Computed values

When Ba3P6O6N8 [P-3] (T = 600 K) is calculated with r2SCAN, the ω at 50% κph accumulation is 70 cm⁻¹ and the ω at 90% κph accumulation is 545 cm⁻¹.

When BaLaIrO6 [P312] is calculated with r2SCAN, the unsigned quadrupole coupling constant (QCC) of La is 64.5 MHz, the position of the highest-frequency peak in the lanthanum NQR spectrum is 13.8 MHz, the zz component of the O electric-field-gradient tensor in its principal axis system is 6.08 ×10²¹ V/m², the EFG asymmetry (O) is 0.26, the unsigned quadrupole coupling constant (QCC) of O is 3.77 MHz and the position of the highest-frequency peak in the oxygen NQR spectrum is 1.11 MHz.